Calculated properties

manganese palladium oxide (MnPdO₄) (P2/c, no. 13) was studied in r2SCAN+U, where its conventional cell volume equals 117.4 Å³ and its number of atoms in the cell equals 12. Within MACE-MPA-0 (machine-learned potential), Pb3ZnS2Se2 (P3m1) is found to have a conventional cell volume of 261.5 Å³ and a number of atoms in the cell of 8. Bi4PdO5(SO4)2 (P-4) was studied in r2SCAN meta-GGA, where its conventional cell volume equals 652.8 Å³, its number of atoms in the cell equals 40 and its volume per atom equals 16.32 Å³. Within PBE+D3(BJ), ordered Zr₀.₅Ti₀.₅Se₂ (P2/m, no. 10) is found to have a conventional cell volume of 134.1 Å³ and a number of atoms in the cell of 6. intermetallic La₂Rh₃Zn (R3̄m, no. 166) was studied in DFT (PBEsol), where its conventional cell volume (hexagonal axes) equals 329.2 Å³, its number of atoms in the cell equals 18 and its volume per atom equals 18.29 Å³. AlCu (P4/nmm) was studied in DFT (PBEsol), where its conventional cell volume (4 atoms) equals 53.17 Å³. Within DFT-LDA, intermetallic MgCuNiAl (F4̄3m, no. 216) is found to have a conventional cell volume of 203.0 Å³ and a number of atoms in the cell of 16. Within r2SCAN meta-GGA, TiGeO₄ (Cmmm, no. 65) is found to have a conventional cell volume of 118.9 Å³ and a number of formula units Z of 2. intermetallic Ta₆RuCo (Pm3̄, no. 200) was studied in DFT (PBEsol), where its conventional cell volume equals 130.2 Å³ and its number of atoms in the cell equals 8. Al₂SiGeO₇ (Cm, no. 8) was studied in r2SCAN meta-GGA, where its conventional cell volume equals 229.3 Å³, its number of atoms in the cell equals 22 and its volume per atom equals 10.42 Å³. Within r2SCAN meta-GGA, intermetallic Ba₃In₉Sn₂ (Immm, no. 71) is found to have a conventional cell volume (Z = 2) of 850.9 Å³. InAlPSb (P2221) was studied in PBEsol+D3(BJ)+SOC, where its conventional cell volume equals 208.9 Å³, its number of formula units Z equals 2 and its volume per atom equals 26.11 Å³. NbF5 (C2/m) was studied in B3LYP (remark: it relaxed far from the starting structure), where its conventional cell volume (48 atoms) equals 1247 Å³. platinum palladium boride (Pt₂PdB) (Cmcm, no. 63) was studied in PET-MAD-S 1.6 (machine-learned potential), where its conventional cell volume (16 atoms) equals 215.2 Å³. HfTiSi₂S₈ (I4̄m2, no. 119) was studied in r2SCAN meta-GGA, where its conventional cell volume equals 483.4 Å³, its number of formula units Z equals 2 and its volume per atom equals 20.14 Å³. Within PET-OMAD-S (machine-learned potential), BaAg2Se2 (I4/mmm) is found to have a conventional cell volume (10 atoms) of 238.9 Å³. cadmium indium tin arsenide (CdIn₂SnAs₄) (I4̄2m, no. 121) was studied in r2SCAN meta-GGA, where its conventional cell volume (Z = 2) equals 455.0 Å³. Within PET-OMAD-S (machine-learned potential), magnesium mercury zinc telluride (MgHg₃ZnTe₅) (R3m, no. 160) is found to have a conventional cell volume (hexagonal axes) of 991.3 Å³, a number of formula units Z of 3 and a volume per atom of 33.04 Å³. Within r2SCAN meta-GGA, molybdenum lead oxide (MoPbO₄) (P2₁3, no. 198) is found to have a conventional cell volume of 397.1 Å³, a number of atoms in the cell of 24 and a volume per atom of 16.55 Å³. Within HSE06 hybrid DFT, Ca2CoFeO6 (P-1) is found to have a conventional cell volume (10 atoms) of 105.2 Å³ and a volume per atom of 10.52 Å³. zirconium tungsten nitride (ZrW₅N₆) (C2/m, no. 12) was studied in DFT (PBEsol), where its conventional cell volume (Z = 2) equals 256.5 Å³. Al4NAs2Sb (I-4) was studied in r2SCAN meta-GGA, where its conventional cell volume equals 323.1 Å³ and its number of atoms in the cell equals 16. Within optB88-vdW, Ge₂S₂SeTe (P3m1, no. 156) is found to have a conventional cell volume of 141.6 Å³ and a number of formula units Z of 1. Within r2SCAN meta-GGA, rubidium lead iridium hydride (RbPbIrH₆) (P3m1, no. 156) is found to have a conventional cell volume of 129.2 Å³ and a number of atoms in the cell of 9.